1. Pt2FeGe (Fmmm): r²SCAN Fermi-level density of states g(EF) in the presence of SOC 0.32 per eV per atom
2. monoclinic La₇RhPt₄ (No. 8): r²SCAN Fermi-level density of states g(EF) in the presence of SOC 0.70 per eV per atom, binding energy per atom relative to free atoms (SOC included) 5.39 eV atom⁻¹
3. orthorhombic Sb₃O₇ (No. 74): r²SCAN Fermi-level density of states g(EF) in the presence of SOC 0.06 per eV per atom
4. tetragonal LaPd₆Sn (No. 123): r²SCAN Fermi-level density of states g(EF) in the presence of SOC 0.24 per eV per atom